Calculated properties

Crystal & Symmetry & Method & Remark & Energy of mixing from CaS and CaO in the Fm-3m structure [meV/atom] \\
\hline
cubic Ca$_4$OS$_3$ & Pm$\bar{3}$m & r2SCAN+D3(BJ) & doubtful: it includes the strain energy of another functional's geometry & 194.8 \\